First-principles data

Calculations on Zn3HgSSe2Te (Pmm2) with PBEsol yield a unit cell volume (8 atoms) of 194.7 Å³. With PBE, we obtain for the cadmium zinc telluride CdZnTe2 (P-4m2) a cell volume V of 131.0 Å³ and a number of formula units Z of 1. Calculations on the Co-Pt-Ni compound Co2PtNi2 (C2/m) with PBEsol yield a conventional cell volume of 114.5 Å³, a number of atoms in the cell of 10 and a volume per atom of 11.45 Å³. With r²SCAN, we obtain for the manganese nitride Mn3N (P6322) a unit cell volume of 94.48 Å³ and a number of formula units Z of 2. With vdW-DF3-opt1, we obtain for Ti2N2O (I4/mmm) a unit-cell volume (10 atoms) of 140.3 Å³. Calculations on AsN3S20Cl4 (P1) with r²SCAN+D4 yield a conventional cell volume (28 atoms) of 772.0 Å³ and a volume per atom of 27.57 Å³. Calculations on TlSbS4 (P4/nbm) with rev-vdW-DF2 yield a unit cell volume of 283.9 Å³ and a number of atoms in the cell of 12. With PET-OMat-S (machine-learned potential), we obtain for delta-MoN (P63mc) a cell volume V (16 atoms) of 161.8 Å³. Calculations on α-BeCl2 (Ibam) with HSEsol yield a cell volume V of 308.0 Å³ and a number of formula units Z of 4. Calculations on the Ta-Cr-Fe compound Ta2Cr3Fe (R-3m) with r²SCAN yield a conventional cell volume (hexagonal axes) of 244.0 Å³ and a number of formula units Z of 3. Calculations on the cerium cobalt silicide CeCoSi2 (Cmcm) with rVV10 yield a unit cell volume of 274.3 Å³ and a number of atoms in the cell of 16. Calculations on the iron selenide FeSe (P63/mmc) with LDA yield a unit cell volume of 58.78 Å³, a number of formula units Z of 2 and a volume per atom of 14.69 Å³. Calculations on RuNbN2 (R-3m) with LDA yield a unit-cell volume (hexagonal axes) of 116.7 Å³ and a number of atoms in the cell of 12. With PBEsol, we obtain for WCrO4 (Cmmm) (remark: doubtful: the cell's symmetry or starting geometry may have kept it from a lower structure) a unit cell volume of 124.3 Å³ and a number of atoms in the cell of 12. Calculations on VSn2S6 (R-3) with r²SCAN+D3(BJ) yield a unit cell volume (hexagonal axes) of 576.4 Å³ and a number of atoms in the cell of 27. Calculations on ZrTiSbP (P-6m2) with r²SCAN yield a volume of the conventional unit cell (8 atoms) of 157.2 Å³ and a volume per atom of 19.65 Å³. Calculations on Cd4FeOTe2Se2 (C2) with r²SCAN yield a cell volume V (20 atoms) of 535.9 Å³. Calculations on LiIrSSe (R3m) with MS-PBEl yield a cell volume (hexagonal axes) of 253.0 Å³ and a number of formula units Z of 3. Calculations on NaCu2Ga (R-3m) with r²SCAN yield a unit cell volume (hexagonal axes) of 236.9 Å³ and a number of atoms in the cell of 12. Calculations on the Li-Zn compound LiZn3 (Pnma) with r²SCAN yield a volume of the conventional unit cell of 223.5 Å³, a number of formula units Z of 4 and a volume per atom of 13.97 Å³. With r²SCAN+rVV10, we obtain for Cs2Ru8Ir4Al7Ge3Si2 (I4/mmm) a unit cell volume (52 atoms) of 921.4 Å³ and a volume per atom of 17.72 Å³. With PBEsol, we obtain for the strontium iridium cobalt silicide Sr2IrCoSi2 (P-4m2) a cell volume V of 136.2 Å³ and a number of formula units Z of 1. Calculations on Ca3NP (Pm-3m) with LDA yield a cell volume of 99.63 Å³ and a number of formula units Z of 1. Calculations on CaAg2SnS4 (I-42m) with PET-OMAD-S (machine-learned potential) yield a volume of the unit cell (Z = 2) of 393.7 Å³ and a volume per atom of 24.61 Å³. Calculations on cinnabar CdTe (P3121) with LDA yield a unit cell volume (6 atoms) of 179.3 Å³. Calculations on BaAcAlSe4 (P21/m) with r²SCAN+rVV10 yield a cell volume of 416.2 Å³, a number of atoms in the cell of 14 and a volume per atom of 29.73 Å³. With SevenNet-l3i5 (machine-learned potential), we obtain for Mg8Au3Bi2 (Cmmm) a cell volume (Z = 2) of 632.9 Å³. With SevenNet-l3i5 (machine-learned potential), we obtain for GeSiO4 (C2) a unit cell volume of 392.7 Å³ and a number of atoms in the cell of 24. With r²SCAN+rVV10, we obtain for BaTh2O2N2 (R-3m) a unit cell volume (hexagonal axes) of 365.4 Å³ and a number of formula units Z of 3. Calculations on GaSb6P2As5 (R3m) with PBEsol yield a unit-cell volume (hexagonal axes, Z = 3) of 1122 Å³. With r²SCAN+U, we obtain for the copper molybdenum oxide CuMoO3 (C2/c) a cell volume V (20 atoms) of 215.4 Å³. Calculations on AuCd (Pnma) with rMS-RPBEl yield a volume of the unit cell of 148.7 Å³, a number of formula units Z of 4 and a volume per atom of 18.59 Å³.